DFT results

r2SCAN+rVV10 run on CaNpO4 (space group C2/m, No. 12) (remark: the magnetic order is undecided) finished: largest atomic moment = 0.95 μB, magnetisation = 0.15 T
PBEsol+DMFT run on ScNb2Pt6Ni3 (space group C2/m, No. 12) finished: largest lasting moment of a d shell in the paramagnet = 0.203 μB, largest instantaneous moment of a d shell = 1.726 μB, mass enhancement of the quasiparticles = 1.196